Simulation summary

* Co$_2$Ga$_2$Mn$_2$NiPt (P$\bar{4}$m2): r2SCAN meta-GGA volume of the unit cell 100.9 Å³, number of atoms in the cell 8, volume per atom 12.61 Å³
* L10 RhTi: revTPSS volume of the unit cell 29.06 Å³, number of atoms in the cell 2
* AlIn$_2$N$_3$ (I$\bar{4}$m2): HSE06 hybrid DFT volume of the unit cell (12 atoms) 163.1 Å³
* CoPtSc$_3$ (P$\bar{1}$): r2SCAN meta-GGA volume of the unit cell 367.6 Å³, number of atoms in the cell 20, volume per atom 18.38 Å³
* Sb$_4$Se$_3$Te$_3$ (P2/m): PET-OMAD-S+D3(BJ) (machine-learned potential) volume of the unit cell 271.9 Å³, number of formula units Z 1, volume per atom 27.19 Å³
* FeMn$_3$Ni$_2$ (P4/mmm): MEAM (force field) volume of the unit cell 70.82 Å³, number of formula units Z 1
* BC$_2$Mo$_2$Sc$_2$ (P1): r2SCAN meta-GGA volume of the unit cell 188.2 Å³, number of atoms in the cell 14, volume per atom 13.44 Å³
* CSi$_{13}$ (I$\bar{4}$m2): PET-OMat-S (machine-learned potential) volume of the unit cell 525.3 Å³, number of atoms in the cell 28
* S$_3$SeSn$_2$ (P3m1): PBE+D3(BJ) volume of the unit cell 140.3 Å³, number of formula units Z 1, volume per atom 23.39 Å³
* MgO$_4$Y$_2$ (P$\bar{3}$m1): r2SCAN meta-GGA volume of the unit cell (Z = 2) 181.4 Å³
* AlAsBBi (R3m): DFT-LDA volume of the unit cell (hexagonal axes, Z = 3) 254.1 Å³
* Co$_2$PdPt$_5$ (I4/mmm): HSE06 hybrid DFT volume of the unit cell 234.2 Å³, number of atoms in the cell 16
* AsIn$_4$PSb$_2$ (Aem2): GGA-PBEsol volume of the unit cell (32 atoms) 975.4 Å³, volume per atom 30.48 Å³
* Mg$_2$Te$_5$Zn$_3$ (R3m): GGA-PBEsol volume of the unit cell (hexagonal axes) 899.4 Å³, number of formula units Z 3, volume per atom 29.98 Å³
* MoRe (Pm$\bar{3}$m): PET-OMAD-S (machine-learned potential) volume of the unit cell (Z = 1) 29.99 Å³
* InGaSbP (Cm): PET-OMat-S+D3(BJ) (machine-learned potential) volume of the unit cell 645.6 Å³, number of formula units Z 6
* AuIn (Pm$\bar{3}$m): PET-OMat-S (machine-learned potential) volume of the unit cell (Z = 1) 43.12 Å³, volume per atom 21.56 Å³
* Fe$_3$NiPdPt (Pmm2): EAM (force field) volume of the unit cell (Z = 1) 74.74 Å³
* CaMg$_2$Sb$_2$ (P$\bar{3}$m1): GGA-PBEsol volume of the unit cell (Z = 1) 139.3 Å³
* Bi$_{12}$GeO$_{20}$ (I23): r2SCAN+rVV10 volume of the unit cell (Z = 2) 1034 Å³, volume per atom 15.67 Å³
* cubic O$_3$SnSr (Pm$\bar{3}$m): r2SCANh volume of the unit cell (5 atoms) 66.30 Å³
* Hf (P6/mmm): r2SCAN meta-GGA volume of the unit cell 66.16 Å³, number of atoms in the cell 3
* C$_5$CrSi$_3$Ti (P3m1): HSE06 hybrid DFT volume of the unit cell (10 atoms) 110.5 Å³, volume per atom 11.05 Å³
* Ru$_6$Ti$_5$Zn (Immm): r2SCAN meta-GGA volume of the unit cell 340.8 Å³, number of atoms in the cell 24
* Ti3AlC2 (P63/mmc): rev-vdW-DF2 volume of the unit cell 151.3 Å³, number of formula units Z 2
* In4PN3 (Cm): GFN1-xTB (tight binding) volume of the unit cell 315.2 Å³, number of formula units Z 2, volume per atom 19.70 Å³
* MnPd5S (P4/mmm): r2SCAN meta-GGA volume of the unit cell 106.3 Å³, number of formula units Z 1, volume per atom 15.18 Å³
* Y2GeTe (R-3m): GGA-PBE volume of the unit cell (hexagonal axes, Z = 3) 332.5 Å³, volume per atom 27.71 Å³
* Mg2PbSnTe4 (P2/m): HSE06 hybrid DFT volume of the unit cell 238.3 Å³, number of atoms in the cell 8
* Ga$_4$HfSb$_4$ScZr$_2$ (Imm2): HSE06 hybrid DFT volume of the unit cell 520.2 Å³, number of atoms in the cell 24
* FeSi-type CoSi: GGA-PBE volume of the unit cell (Z = 4) 86.89 Å³
* AlCaGa$_3$ (I$\bar{4}$m2): r2SCAN+SOC volume of the unit cell (Z = 2) 198.0 Å³